Computed values

With hybrid DFT (HSE06), we obtain for Rb2V2Br3Cl3 (Pm) (remark: not the ground state; doubtful: it includes the strain energy of another functional's geometry) a ΔH_mix relative to RbVBr3 (P63/mmc) and RbVCl3 (P63/mmc) of -39.68 meV per atom.